According to PBEsol+DMFT, PdNi2In (No. 123) has an electronic specific-heat coefficient γ of 28.636 mJ/(mol K²).